Simulation summary

Within rev-vdW-DF2, the (010) surface of Mg5VRh6 (Cmmm) (6.5 Å film) (remark: doubtful: it includes the strain energy of another functional's geometry) is found to have a surface energy γ of 1.64 J m-2. ordered Cd<sub>0.8</sub>Zn<sub>0.2</sub>Te (R3m) was studied in HSE06 + SOC, where its intrinsic electrical conductivity in the a direction divided by the relaxation time at 900 K equals 0.0014 ×10¹⁸ per Ω m s. Within r²SCAN+U, CuCo<sub>2</sub>(AsO<sub>4</sub>)<sub>2</sub> (P-1) is found to have a C<sub>11</sub> of 170 GPa, a C<sub>12</sub> of 77.0 GPa, a C<sub>13</sub> of 65.5 GPa, a C<sub>22</sub> of 125 GPa, a C<sub>23</sub> of 55.3 GPa and a C<sub>33</sub> of 137 GPa. Within DFT-r2SCAN, Sc<sub>3</sub>Rh<sub>2</sub>Ga<sub>3</sub>Ge (P-62m) is found to have an unscreened free-carrier plasma energy ħω_p of 3.55 eV, a lowest of the three principal unscreened plasma energies of 3.37 eV, a first (lowest) plasmon energy of 14.84 eV, a solar absorptance at zero transmittance of 43 %, a daylight transmittance of a 10 nm film of 21 % and a width of the photon-energy range with hyperbolic dispersion of 0.00 eV. BaAuBi (I41md) was studied in DFT-HSE06, where its theoretical energy band gap equals 0.00 eV. Within r²SCAN+rVV10 shifted to the HSE06 gap, K<sub>2</sub>ReI<sub>4</sub>Cl<sub>2</sub> (C2/m) is found to have a theoretical absorption threshold measured from the band-gap energy of 0.31 eV, a direct absorption onset at α = 10 μm⁻¹ of 2.66 eV, an absorption coefficient at 589 nm from direct transitions of 0.00 per μm and an ideal solar cell efficiency for a 0.5 μm thick absorber with direct absorption only of 11.2 %. Sc<sub>4</sub>C<sub>2</sub>SbSe (P-6m2) was studied in DFT-r2SCAN, where its reflectivity at 450 nm equals 42 %, its reflectivity at 550 nm equals 48 %, its reflectivity at 633 nm equals 41 % and its reflectivity at 650 nm equals 41 %. rhombohedral titanous fluoride (R-3c) was studied in HSEsol, where its magnetic moment equals 0.25 μB/atom. Ga 2p3/2 core electrons in ordered Ga<sub>0.75</sub>Al<sub>0.25</sub>P (I-42m) was studied in DFT-HSE06, where its E<sub>B</sub> referred to the valence-band maximum (VBM) equals 1113.35 eV. Within DFT-r2SCAN, LiRhIn<sub>2</sub> (Fm-3m) is found to have a lightness (L*) of 70, a CIELAB a* (+ red, − green) of 3, a colour coordinate b* of -4 and a C* (CIELAB color) of 5. IrPt (I41/amd) was studied in optB88-vdW, where its near-Fermi-level density of states (DOS, window half-width ≈ 0.2 eV) equals 1.136 states/eV per atom and its average band velocity magnitude at E<sub>F</sub> equals 4.563 10⁵ m/s. Y<sub>2</sub>CoRuGa (Imm2) was studied in r²SCAN + SOC, where its m<sub>orb</sub>(Co) for M ∥ b equals 0.082 μ_B and its orbital contribution to the Co magnetic moment with spins oriented along the a axis equals 0.078 μ_B. Nb<sub>2</sub>PS<sub>10</sub> (P2<sub>1</sub>2<sub>1</sub>2) was studied in r²SCAN+rVV10 and r²SCAN, where its C<sub>11</sub> equals 93.9 GPa, its C<sub>12</sub> equals 9.9 GPa, its C<sub>13</sub> equals 12.0 GPa, its C<sub>22</sub> equals 22.1 GPa, its C<sub>23</sub> equals 3.2 GPa and its C<sub>33</sub> equals 21.0 GPa. Within derived from r²SCAN and from the RPA on formation and cohesion (on r²SCAN's orbitals), Ti<sub>2</sub>TaCN<sub>2</sub> (Immm) is found to have an absolute difference between the RPA and DFT formation energies of 0.10 eV per atom. Pt<sub>2</sub>Sn<sub>3</sub> (P6<sub>3</sub>/mmc) was studied in DFT-r2SCAN, where its imaginary dielectric function ε<sub>2</sub> (interband only) at 0.5 eV equals 43, its imaginary dielectric function ε<sub>2</sub> (interband only) at 0.75 eV equals 40, its imaginary dielectric function ε<sub>2</sub> (interband only) at 1 eV equals 28, its imaginary dielectric function ε<sub>2</sub> (interband only) at 1.25 eV equals 25, its imaginary dielectric function ε<sub>2</sub> (interband only) at 1.5 eV equals 25 and its imaginary dielectric function ε<sub>2</sub> (interband only) at 2 eV equals 22. Cs<sub>3</sub>Pd<sub>2</sub>Cl<sub>7</sub> (I4/mmm) was studied in r²SCAN+rVV10, where its ΔH<sub>f</sub> equals -1.59 eV per atom. Within r²SCAN+rVV10, C<sub>16</sub>H<sub>13</sub>FO<sub>3</sub>S (P-1) is found to have a per-atom electron population of the occupied S(3p) states of 1.7, a normalized first moment of the occupied S 3p projected density of states about the VBM of -7.33 eV, a per-atom electron population of the occupied F(2p) states of 5.3 and a normalized first moment of the occupied F 2p projected density of states about the VBM of -5.78 eV. BeCu<sub>2</sub>ZrS<sub>4</sub> (I-42m) was studied in DFT-r2SCAN, where its volume equals 18.4 Å³ per atom. Zn<sub>5</sub>Al<sub>2</sub> (P4/mbm) was studied in DFT-r2SCAN, where its Zn 3d projected DOS at the Fermi level (states/eV per Zn atom) equals 0.011 and its Al 3p projected DOS at the Fermi level (states/eV per Al atom) equals 0.31. Within DFT-r2SCAN, MgHf<sub>2</sub>CoIr<sub>2</sub>Al<sub>2</sub> (P-4m2) is found to have an aluminum electric field gradient (V<sub>zz</sub>) of 0.07 ×10²¹ V/m², an unsigned quadrupole coupling constant (QCC) of Al of 0.232 MHz and a highest ν<sub>NQR</sub>(Al) of 0.069 MHz. Within HSE06 + SOC, holes in the valence band of La<sub>2</sub>TeS<sub>2</sub> (P-3m1) is found to have a (S²σ/τ)_max at T = 300 K subject to abs(S) ≥ 100 μV/K of 7.2 ×10¹⁰ W/(m K² s). Within DFT-r2SCAN, ordered Na<sub>0.75</sub>Li<sub>0.25</sub>H (Cmmm) is found to have an energy above the ground-state hull of 34 meV per atom, an atomization energy per atom of 2.07 eV per atom and a ρ<sub>calc</sub> of 1.34 g/cm³. A (331)-oriented surface of Ta<sub>2</sub>WOs (Fm-3m) was studied in DFT-r2SCAN, where its work function φ equals 4.47 eV. CsSn<sub>2</sub>VF<sub>8</sub> (P-1) was studied in r²SCAN+U, where its shortest V–F bond length equals 1.92 Å, its shortest Sn–F bond length equals 2.03 Å and its shortest Cs–F bond length equals 2.90 Å.